r²SCAN+DMFT at 600 K with a fixed double counting, paramagnetic gives hexagonal Mn5Si3 (double counting: fixed, kelvin: 600) a DMFT bandgap E_g in the PM phase of 0.0 eV. Measurements on Mn5Si3 (P63/mcm) find a band gap of 0 eV (metallic, no gap).
r²SCAN+DMFT at 600 K with U = 7.6 eV and a fixed double counting, paramagnetic predicts that rhombohedral LiFe6Ge4 in R-3m, rhombohedral (u: 7.6, double counting: fixed, bands: r2scan, kelvin: 600) has a DMFT bandgap E_g in the PM phase of 0.0 eV, a largest long-lived local moment along one axis in paramagnetic DMFT of 1.47 Bohr magnetons and a largest equal-time local moment along one axis in DMFT of 2.17 Bohr magnetons.
PBEsol+DMFT at 600 K with a fixed double counting, paramagnetic gives orthorhombic Co13Ga3 in Amm2, orthorhombic a DMFT bandgap E_g in the PM phase of 0.0 eV, a DMFT mass enhancement of 2.22, an electronic specific heat coefficient γ per formula unit from dynamical mean-field theory of 213.5 mJ/(mol K²), a largest equal-time local moment along one axis in DMFT of 1.64 Bohr magnetons and a largest long-lived local moment along one axis in paramagnetic DMFT of 0.89 Bohr magnetons.
PBEsol+DMFT at 600 K with a fixed double counting, paramagnetic gives orthorhombic Ti3ZnN in Cmcm, orthorhombic a DMFT bandgap E_g in the PM phase of 0.0 eV, a DMFT mass enhancement of 1.18, an electronic specific heat coefficient γ per formula unit from dynamical mean-field theory of 11.1 mJ/(mol K²), a DMFT local moment μ_loc (instantaneous) of 1.616 Bohr magnetons and a DMFT persistent local moment of 0.15 Bohr magnetons.